rhombohedral strontium carbonate [#160] was studied in r2SCAN, where its maximum electromechanical coupling coefficient k_t² equals 15.1 %, its maximum longitudinal piezoelectric strain coefficient equals 13.6 pC/N, its e_33,max equals 0.72 C/m², its largest g_33 over all crystal orientations equals 214.0 mV m/N, its hydrostatic piezoelectric coefficient d_h equals 13.2 pC/N and its highest piezoelectric charge constant in shear equals 10.4 pC/N. O3-NaTiO2 [#166] was studied in r2SCAN (remark: the magnetic order is undecided), where its maximum local magnetic moment equals 0.67 Bohr magnetons, its saturation magnetic polarisation J_s equals 0.00 T, its Fermi-level spin polarization magnitude equals 0.0 % and its FM stabilisation energy against the most favourable competing order equals -2 meV per magnetic atom. tetragonal Ra2Ca2Bi2O [#139] was studied in r2SCAN+rVV10, where its net magnetization equals 0.00 Bohr magnetons per atom. GaAs with 50% GaP, doped with 10^18.95 cm⁻³ Zn, grown at 1000 °C with anion share 0.45 was studied in r2SCAN, where its log₁₀ of the valence-band hole concentration in cm⁻³ equals 18.95, its acceptor level E_A equals 0.0327 eV, its log₁₀(compensating charge density/cm⁻³) equals 12.75 and its dopant chemical potential relative to saturation equals -0.853 eV. Within r2SCAN+rVV10, tetradymite-type Bi2Te2Se [R-3m] is found to have a calculated bandgap energy of 0.54 eV. Measurements on Bi2Te2Se (R-3m) find a band gap of 0.3 eV (n-type). SrCu2As4 [I4/mmm] was studied in r2SCAN, where its V/N equals 22.0 Å^3/atom. Within PBE, orthorhombic Li6Sc3Si5 [#71] is found to have a D_calc of 2.33 g/cm3, an E_compound − E_competing phases of 124 meV per atom, a cohesive energy (E_coh) of 3.59 eV per atom and a total DOS at the Fermi energy of 0.35 per eV per atom. tetragonal silver iodide [#138] was studied in HSE06, where its calculated smallest direct gap equals 3.11 eV. In experiments on AgI (wurtzite, P63mc), the band gap is 2.8 eV (300 K). Within r2SCAN, rhombohedral Ca3Pb2Bi2O12 [#148] is found to have a formation energy per atom of -1.73 eV per atom. cubic LiCo7 [#229] was studied in r2SCAN, where its D_calc equals 7.99 g/cm3, its cohesive energy (E_coh) equals 4.30 eV per atom and its total DOS at the Fermi energy equals 0.60 per eV per atom. MoRu2Be [Fm-3m] was studied in PBEsol, where its Allen–Dynes logarithmic average frequency equals 21.1 meV and its electron–phonon coupling constant times mean square phonon energy equals 135 meV². tetragonal Ba2RhNbO6 [#123] was studied in r2SCAN, where its V/N equals 13.3 Å^3/atom. orthorhombic BaSbS2I [#63] was studied in r2SCAN, where its D_calc equals 4.59 g/cm3, its E_compound − E_competing phases equals 30 meV per atom and its cohesive energy (E_coh) equals 3.64 eV per atom. rhombohedral ordered Ga0.5Al0.5As [#160] was studied in r2SCAN, where its D_calc equals 4.49 g/cm3, its E_compound − E_competing phases equals 1 meV per atom and its cohesive energy (E_coh) equals 3.58 eV per atom. Within r2SCAN+U, tetragonal La2Ni2O5 [#123] is found to have a calculated bandgap energy of 1.84 eV. Within r2SCAN, orthorhombic Tl3TaO4 [#44] is found to have a high-frequency dielectric constant ε_∞ (r2SCAN) of 4.30.